| Crystal | Space group | Theory | ΔE_hull [meV atom⁻¹] | E_coh per atom [eV atom⁻¹] | Density of states at the Fermi energy [per eV per atom] | Band-structure Sommerfeld coefficient γ_band [mJ/(mol K²)] | Mass density [g cm⁻³] |
|---|---|---|---|---|---|---|---|
| Mg4In5Al | P4/mmm | r²SCAN | 45 | 2.31 | 0.38 | 9.0 | 5.18 |